r²SCAN+U run on orthorhombic Fe₃O₂F₄ in Cmmm finished: magnetization M = 0.1 μB/atom